Computed values

rhombohedral Cr2VMoO6 in R3 by r²SCAN+U -> F_vib including zero-point energy at 50 K 73 meV/atom, F_vib including zero-point energy at 100 K 72 meV/atom, F_vib including zero-point energy at 200 K 67 meV/atom, F_vib including zero-point energy at 298 K 54 meV/atom, F_vib including zero-point energy at 600 K -18 meV/atom, F_vib including zero-point energy at 1000 K -170 meV/atom
tetragonal Sc2AsO2 in I4/mmm by DFT-r2SCAN -> absorptive part of the interband relative permittivity at 0.5 eV 4.7, absorptive part of the interband relative permittivity at 0.75 eV 1.1, absorptive part of the interband relative permittivity at 1 eV 0.46, absorptive part of the interband relative permittivity at 1.25 eV 0.28, absorptive part of the interband relative permittivity at 1.5 eV 0.25, absorptive part of the interband relative permittivity at 2 eV 0.16
hexagonal Dy3CuSiS7 in P63 by DFT-r2SCAN -> average electron effective mass 0.81 m_e
tetragonal Tm2CoIn8 in P4/mmm by PBEsol, quasi-harmonic to first order -> average linear thermal expansion coefficient at room temperature (PBEsol) 16.0 ×10⁻⁶ K⁻¹, PBEsol mean coefficient of linear thermal expansion (CLTE) between 300 and 1000 K 16.4 ×10⁻⁶ K⁻¹, Grüneisen γ (PBEsol, 300 K) 1.85, PBEsol temperature derivative of pressure at constant volume at room temperature 3.43 MPa/K